- melt-quenched amorphous Si-Al-Mg-O (cation ratio Si:Al:Mg = 49:39:12): a learned potential density 2.492 g/cm^3, number density of atoms 74.387 atoms/nm³, cation coordination number (average) 4.181
- Ta3C (P21/m): r2SCAN density 15.45 g/cm^3, energy relative to competing phases 27 meV per atom, cohesive energy Ec 8.37 eV atom⁻¹, electronic DOS g(EF) 0.47 per eV per atom